Task: estimate the DFT (r2SCAN) result for RbNiO6I (P312) (remark: doubtful: two programs disagree under PBEsol).
Answer: R(589 nm) 29.64 %, extinction coefficient κ (λ = 589 nm) 0.973 and n at 193 nm 1.253